First-principles data

crystal	space group	theory	result
orthorhombic Sr4PdPt3 intermetallic	Pmm2, No. 25	r2SCAN	mean Sr Bader volume 19.8 Å^3; mean Pd Bader volume 31.6 Å^3; mean Pt Bader volume 33.9 Å^3
orthorhombic Ge2Sc5Te2	Cmce, No. 64	r2SCAN	mean Sc Bader volume 12.5 Å^3; mean Ge Bader volume 29.5 Å^3; mean Te Bader volume 38.0 Å^3